## UCaF$_{6}$ [#225]
r²SCAN+U results
other spins edge below the valence band top: 4.11 eV
other spins edge above the conduction band bottom: 0.63 eV

## Li$_{4}$PN$_{3}$ [#9]
r²SCAN results
mean electron effective mass: 0.59 m_e

## zirconium disulfide [#227], 600 K
r²SCAN results
median free path (heat carriers): 24 nm
median speed (heat carriers): 2.7 km/s
median lifetime (heat carriers): 8.2 ps

## Cr$_{5}$FrTe$_{8}$ [#12]
HSE06 results
calculated band gap: 0.00 eV

## Sc$_{4}$PtSe$_{2}$S [#10]
HSE06 results
calculated band gap: 0.00 eV

## InSiS$_{3}$ [#1]
r²SCAN+rVV10 results
calculated Kane energy of the transition across the least direct gap: 0.59 eV

## La$_{6}$Sb$_{4}$O$_{12}$Se$_{3}$ [#227]
r²SCAN results
mean electron effective mass: 0.74 m_e

## AlTlLi$_{2}$Se$_{4}$ [#82]
r²SCAN+rVV10 results
electron mass (in the ab plane): 0.32 m_e
electron mass (along c): 0.57 m_e